Simulation summary

We ran r²SCAN shifted to the HSE06 gap with spin–orbit coupling on Bi3TeCl7 (P3m1) and found that its calculated E_onset − E_g is 0.39 eV, its direct absorption onset at α = 10 μm⁻¹ is 2.54 eV, its direct contribution to the absorption coefficient at 589 nm is 0.00 per μm and its photovoltaic efficiency limit of a 0.5 μm film from direct optical transitions is 9.9 %. We ran r²SCAN shifted to the HSE06 gap on Ag2SnF8 (C2/m) and found that its calculated E_onset − E_g is 0.12 eV, its direct absorption onset at α = 10 μm⁻¹ is 2.78 eV, its direct contribution to the absorption coefficient at 589 nm is 0.00 per μm and its photovoltaic efficiency limit of a 0.5 μm film from direct optical transitions is 8.1 %.